- monoclinic PbZrO4 (#13): a learned potential, harmonic, on a structure that the potential relaxed and DFT didn't upper-to-lower edge frequency ratio of the lowest phonon band gap (machine-learning potential, 1 if no gap) 1, ZPE (MLIP) 63.9 meV/atom, vibrational entropy at 298 K from a machine-learning potential 121.8 J/(mol K)
- triclinic (NO)(PF6) (#1): a learned potential, harmonic, on a structure that the potential relaxed and DFT didn't upper-to-lower edge frequency ratio of the lowest phonon band gap (machine-learning potential, 1 if no gap) 1.08, ZPE (MLIP) 84.0 meV/atom, vibrational entropy at 298 K from a machine-learning potential 205.2 J/(mol K)
- orthorhombic Lu3Te4 (#65): a learned potential, harmonic, on a structure that the potential relaxed and DFT didn't upper-to-lower edge frequency ratio of the lowest phonon band gap (machine-learning potential, 1 if no gap) 1, ZPE (MLIP) 19.3 meV/atom, vibrational entropy at 298 K from a machine-learning potential 313.6 J/(mol K)
- monoclinic Fe2TiO5 (#15): a learned potential, harmonic, on a structure that the potential relaxed and DFT didn't upper-to-lower edge frequency ratio of the lowest phonon band gap (machine-learning potential, 1 if no gap) 1, ZPE (MLIP) 69.4 meV/atom, vibrational entropy at 298 K from a machine-learning potential 136.8 J/(mol K) [experiment: Fe2TiO5 (Cmcm): standard entropy 37.4 cal/(mol K) (298 K)]
- orthorhombic LaHfO (#51): PET-MAD, harmonic, on a structure that the potential relaxed and DFT didn't upper-to-lower edge frequency ratio of the lowest phonon band gap (machine-learning potential, 1 if no gap) 1.34, ZPE (MLIP) 31.2 meV/atom, vibrational entropy at 298 K from a machine-learning potential 103.5 J/(mol K)
- monoclinic LuAl3O6 (#15): PET-MAD, harmonic, on a structure that the potential relaxed and DFT didn't upper-to-lower edge frequency ratio of the lowest phonon band gap (machine-learning potential, 1 if no gap) 1.03, ZPE (MLIP) 82.4 meV/atom, vibrational entropy at 298 K from a machine-learning potential 151 J/(mol K)
- triclinic (H3O)4HfRuF12 (#2): a learned potential, harmonic, on a structure that the potential relaxed and DFT didn't upper-to-lower edge frequency ratio of the lowest phonon band gap (machine-learning potential, 1 if no gap) 1.04, ZPE (MLIP) 162.2 meV/atom, vibrational entropy at 298 K from a machine-learning potential 516 J/(mol K)
- LaCd11Zn (C2/m), element: La: a learned potential, harmonic, on a structure that the potential relaxed and DFT didn't upper-to-lower edge frequency ratio of the lowest phonon band gap (machine-learning potential, 1 if no gap) 1, ZPE (MLIP) 17.4 meV/atom, vibrational entropy at 298 K from a machine-learning potential 618 J/(mol K), average vibrational frequency of La from a machine-learning potential 96 cm-1, single-axis rms vibrational amplitude of lanthanum at 298 K with a machine learning interatomic potential 0.089 angstrom